Calculated properties

Ag2MgSbSe4 (space group I-4, no. 82) by r2SCAN+rVV10 → Drude plasma frequency 1.42 eV, Fermi velocity v_F (rms) 2.06 ×10⁵ m/s, ρ_0 × λ 56.0 ×10⁻¹⁶ Ω m², lowest Drude plasma frequency 0.81 eV, largest principal plasma frequency 1.65 eV, resistivity–mean free path product along the best axis 42.3 ×10⁻¹⁶ Ω m²